Simulation summary

Q: What does GGA-PBEsol give for V6AlSn (space group Amm2)?
A: The conventional cell volume is 226.6 Å³, the number of atoms in the cell is 16 and the volume per atom is 14.16 Å³.